## Li10N3Cl [P-6m2]
r²SCAN shifted to the HSE06 gap results
refractive index at long wavelengths: 2.00
electronic permittivity: 4.01
refractive index at 589 nm: 2.15
birefringence at long wavelengths: 0.012
birefringence at 589 nm: 0.004
onset of direct absorption at 1 per μm: 2.98 eV

## Ge2SbAsSe2 [P3m1]
r²SCAN+rVV10 results
density: 5.64 g/cm³
cohesive energy: 3.37 eV/atom

## chalcopyrite magnesium silicon diphosphide [I-42d]
r²SCAN + SOC results
valence spin splitting: 0.00 meV
conduction spin splitting: 0.00 meV

## RbLiAgBr3 [P21/m]
r²SCAN+rVV10 results
mean Bader charge (Rb): 0.84 e
mean Bader charge (Li): 0.90 e
mean Bader charge (Ag): 0.49 e
mean Bader charge (Br): -0.75 e

## scandium sesquitelluride [Fddd]
r²SCAN+rVV10 results
rms displacement along one axis at 0 K (Sc): 0.050 Å
rms displacement along one axis at 0 K (Te): 0.039 Å

## SrPd3Si [P4/nmm]
r²SCAN results
shear modulus: 41.9 GPa
Young's modulus: 111 GPa
Poisson ratio: 0.33
density: 7.64 g/cm³
hydrostatic bulk modulus: 105 GPa
universal anisotropy index: 0.31

## BiMgIrO6 [P-31c], at 300 K
r²SCAN results
lattice thermal conductivity: 5.1 W/(m K)
isotopically pure lattice thermal conductivity: 5.1 W/(m K)
lattice thermal conductivity in 100 nm grains: 3.6 W/(m K)
lattice thermal diffusivity: 1.9 mm²/s
isochoric heat capacity: 2.66 MJ/(m³ K)
heat capacity weighted anharmonic linewidth percent of frequency: 1.9

## Ti3Tc2Ag [P4/mmm]
r²SCAN results
mean interband ε2 from 800 to 2500 nm: 31

## Nb7Au [P4/mmm], at 8 GPa
GGA-PBEsol results
lowest optical phonon at the zone centre (negative if imaginary): 100.6 cm⁻¹

## Ca8As5At [I-4]
r²SCAN+rVV10 results
energy above hull: 13 meV/atom
density: 4.07 g/cm³
formation energy with spin-orbit coupling: -1.399 eV/atom

## ThPa2Fe [Cmcm]
r²SCAN results
permittivity at 633 nm (ε1): -8.8
permittivity at 633 nm (ε2): 36

## La2Ru3 [Cmce]
r²SCAN results
nearest neighbours (Ru–Ru): 2.47 Å
nearest neighbours (La–Ru): 2.98 Å

## B2 iron monosilicide, +1% biaxial strain in the (001) plane
LDA results
computed band gap: 0.0 eV
measured: unstrained FeSi (B20, P213): band gap = 0.06 eV (approximate value)

## LuFe4Ge2 [Pnnm]
r²SCAN results
density: 8.82 g/cm³
energy above competing phases: 28 meV/atom
cohesive energy: 4.67 eV/atom
states at Fermi level: 0.45 per eV per atom

## IrSnPb [P4/nmm], 1 + 1 superlattice
PET-OMAD-S (machine-learned potential) results
energy of formation: -0.1 eV per atom

## SrLa2Cu [P4mm]
SG4 results
computed band gap: 0.0 eV

## Co4AgSn5 [P4/mmm]
GGA-PBEsol results
remark: without LO-TO splitting
top optical phonon: 184 cm⁻¹

## VNiGe [Pnma], (001) surface, ending in V over Ge
r²SCAN results
moment within spheres of topmost atoms (V): 2.17 μB

## BaFeSi3 [I4mm], (100) surface, 10.6 Å film
HSE results
remark: doubtful: it includes the strain energy of another functional's geometry
surface energy: -0.3 J/m²

## monolayer MoSSe (Se side down) on Zn(10-10)
r²SCAN+rVV10 results
change of vacuum level on adding the sheet: 0.831 eV

## Ra4NiRe2O12 [R-3m]
r²SCAN+U results
site moments (Ni): 1.75 μB

## C18H26CuN4O4 [P-1]
r²SCAN+rVV10 results
hole mass (at 2° from b): 9.9 m_e

## HfRuIBr5 [Cm]
HSE06+D3 results
volume: 32 Å³ per atom

## CuAl(001) [C2/m] on CoGe(100) [C2/m]
r²SCAN+rVV10 results
work of separation: 2.70 J/m²
shortest distance across: 2.33 Å
contact potential: -0.24 eV